Simulation summary

hafnium zinc silicide (Hf$_6$Zn$_{23}$Si) (space group Fm$\bar{3}$m) by r2SCAN (remark: metallic, and in good metals electrons carry most of the heat) → bulk over shear modulus 1.80, longitudinal sound speed 4.65 km/s, transverse sound speed 2.63 km/s, mean sound speed 2.92 km/s, Debye temperature 352 K, minimum lattice thermal conductivity 0.90 W/(m K)